{"compound": "C₈H₄O₄Sn", "space_group": "C2", "method": "r2SCAN+rVV10 and r2SCAN", "elastic constant C44 [GPa]": 10.3, "elastic constant C55 [GPa]": 8.2, "elastic constant C66 [GPa]": 8.2, "elastic constant C15 [GPa]": 4.2, "elastic constant C25 [GPa]": -0.6, "elastic constant C35 [GPa]": -0.2}